Simulation summary

LaCuZnSi2 [I-4m2] by r²SCAN -> EFG tensor eigenvalue Vzz for Si 2.58 ×10²¹ V/m², ηQ(Si) 0.43
AgCuSn [I4/mmm] by r²SCAN -> electronic density of states near the Fermi level (within about 0.2 eV) 0.305 states/eV per atom
LiSrScBr6 [P-31c] by r²SCAN+rVV10 -> energy spacing of the two uppermost valence bands 0.00 eV
CaAl2P2 [P63/mmc], at 600 K by r²SCAN -> median heat-carrier MFP 17 nm, median speed of heat-carrying phonons 3.7 km/s, median lifetime of heat-carrying phonons 5.0 ps
CdAlAsSe [R3m] by r²SCAN+rVV10 -> rate of change of the band gap with pressure 73.9 meV/GPa, calculated volumetric deformation potential of the energy gap -4.78 eV, calculated logarithmic volume derivative of the minimum direct bandgap -4.78 eV, hydrostatic bulk modulus 64.7 GPa
C38H24Co2N6O10 [P-1] by r²SCAN+rVV10 -> fully spin-polarised energy range at the top of the valence band 0.15 eV, CBM offset between the two spin channels 0.08 eV
RbMnPaO5 [Cc] by r²SCAN+U -> shortest Mn–O bond length 1.76 Å, shortest Pa–O bond length 2.11 Å, shortest Rb–O bond length 2.69 Å
Y3FeSe [P21/m] by r²SCAN (remark: metallic, and in good metals electrons carry most of the heat) -> bulk-to-shear modulus ratio 1.91, longitudinal sound velocity 4.16 km/s, transverse elastic wave velocity vt 2.31 km/s, Debye-averaged speed of sound 2.57 km/s, TD 262 K, minimum lattice thermal conductivity κ_min 0.57 W m⁻¹ K⁻¹
GaTaO4 [Cmmm] by SG4 -> wavenumber of the lowest-lying optical phonon at the Brillouin zone centre (negative if imaginary) 97.05 cm^-1, mean electronic dielectric constant ε∞ 5.122, static refractive index n(0) averaged over directions 2.263
YRuSi [Pnma], neutral point defect Vac_{Si}, Si-rich regime by r²SCAN -> formation energy 3.55 eV
GaP(110)/CuGaSe2(110) junction by r²SCAN+rVV10 with HSE06 band edges -> VBO (film relative to the substrate) -0.194 eV, CBO (film relative to the substrate) 0.655 eV
UAuSi [P-6m2] by r²SCAN -> avg. Bader vol. (U) 21.4 Å³, avg. Bader vol. (Au) 24.5 Å³, avg. Bader vol. (Si) 18.0 Å³